Calculated properties

With DFT (r2SCAN), we obtain for CsLi3S2 in P-4m2 a conventional cell volume of 142.1 Å³ and a number of atoms in the cell of 6.